DFT results

Q: What does r2SCAN+rVV10 give for the WSi2(110)/single-layer GaSe contact?
A: The unrelaxed separation energy per unit area is 0.627 J m-2, the monolayer–substrate separation is 2.857 Å, the work function Φ of the contact is 4.309 eV and the vacuum level change (sheet-covered minus bare surface) is -0.284 eV.

Task: estimate the r2SCAN+rVV10 result for the Pt(111)/single-layer Bi2Te3 contact.
Answer: unrelaxed separation energy per unit area 1.62 J m-2, monolayer–substrate separation 2.26 Å, work function Φ of the contact 5.72 eV and vacuum level change (sheet-covered minus bare surface) -1.05 eV